Within r2SCAN, Li4Tm3YSe8 (space group R-3m) is found to have an electron effective mass of 0.48 m₀.
Mg6TeS4Se (space group Cm, no. 8) was studied in r2SCAN, where its electron effective mass equals 0.25 m₀.
PbZrO3 (space group Cm, no. 8) was studied in r2SCAN, where its electron effective mass equals 0.38 m₀.
Within r2SCAN+rVV10, B6N6H10 (space group C2/c, no. 15) is found to have an electron effective mass of 1.90 m₀.
Sr2AgIrO6 (space group P-1, no. 2) was studied in r2SCAN, where its electron effective mass equals 3.10 m₀.
Within r2SCAN+rVV10, C6H12Ga4O18P6 (space group P-1, no. 2) is found to have an electron effective mass of 0.82 m₀.
Within r2SCAN+rVV10, ZnAu2(CN)8·8H2O (space group P-1, no. 2) is found to have an electron effective mass of 3.10 m₀.
Within r2SCAN, KNaCu2Se2 (space group P-3m1, no. 164) is found to have an electron effective mass of 0.13 m₀.
Na2SrCaSb2 (space group P-4m2, no. 115) (SL with (m, n) = (1, 1)) was studied in vdW-DF, where its electron effective mass equals 0.20 m₀.
Tl2PdBr3Cl (space group Amm2, no. 38) was studied in r2SCAN+rVV10, where its electron effective mass equals 0.74 m₀.
Sr4OSe3 (space group R-3m, no. 166) was studied in r2SCAN, where its electron effective mass equals 0.42 m₀.
Within PBEsol, Na3GaI4 (space group I4/mmm, no. 139) is found to have an electron effective mass of 0.28 m₀.
Within rev-vdW-DF2, Ge2SeTe (space group Pmn2_1, no. 31) (remark: doubtful: the gap is so narrow that the bands may be inverted) is found to have an electron effective mass of 0.27 m₀.
Within r2SCAN+D3(BJ), SiCl3 (space group R-3, no. 148) ([1-100], [11-20] shear strain component = +1.5%) (remark: doubtful) is found to have an electron effective mass of 1.43 m₀.
Within r2SCAN+U, AgNiAuF6 (space group P-31c, no. 163) is found to have an electron effective mass of 13.00 m₀.
Within r2SCAN+rVV10, RbLiSeCl6 (space group P312, no. 149) is found to have an electron effective mass of 4.30 m₀.
Within r2SCAN, B2SbAs (space group Cm, no. 8) (+2% strain applied along the [100] axis) is found to have an electron effective mass of 0.29 m₀.
LaHBr2 (space group P6_3/mmc, no. 194) was studied in r2SCAN+rVV10, where its electron effective mass equals 4.30 m₀.
Within rSCAN, RbMgP (space group P4/nmm, no. 129) is found to have an electron effective mass of 0.21 m₀.
Within r2SCAN+rVV10, anti-bixbyite Mg3Sb2 is found to have an electron effective mass of 0.34 m₀.
VSb3(PO4)6 (space group P1, no. 1) was studied in r2SCAN+U, where its electron effective mass equals 0.77 m₀.
Mn3Fe(PO4)4 (space group Pm, no. 6) was studied in r2SCAN+U, where its electron effective mass equals 2.30 m₀.
Na5CuO4 (space group C2/m, no. 12) was studied in r2SCAN-L, where its electron effective mass equals 1.55 m₀.
Within r2SCAN+rVV10, SrP4 (space group P2_1/c, no. 14) is found to have an electron effective mass of 0.81 m₀.
Within r2SCAN+rVV10, CrPuO6 (space group C2) is found to have an electron effective mass of 15.00 m₀.
Within r2SCAN+rVV10, RbGdBeSe3 (space group Cmcm, no. 63) is found to have an electron effective mass of 0.91 m₀.
C14H12N2O2 (space group P2_1/c, no. 14) was studied in r2SCAN+rVV10, where its electron effective mass equals 6.10 m₀.
Tl2Sr(SeO4)2 (space group R-3m, no. 166) was studied in r2SCAN, where its electron effective mass equals 0.66 m₀.
Within r2SCAN, Sm3AgSiS7 (space group P6_3, no. 173) is found to have an electron effective mass of 0.98 m₀.
Within r2SCAN+rVV10, RbAu3S2 (space group P-3m1, no. 164) is found to have an electron effective mass of 0.38 m₀.
Within r2SCAN, Li10Zn3Ge4O16 (space group P1, no. 1) is found to have an electron effective mass of 0.47 m₀.
Within r2SCAN+D3(BJ), SnSi3S4Te4 (space group P1) is found to have an electron effective mass of 1.00 m₀.